First-principles data

Calculations on La2PtAl3 in R-3m with r2SCAN yield a bulk resistivity times mean free path along the axis where the product is largest of 18.1 ×10⁻¹⁶ Ω m².